Simulation summary

Formula	Space group	Method	Calculated bandgap [eV]
C11H12BrClN2O2	P-1	DFT-HSE06	3.9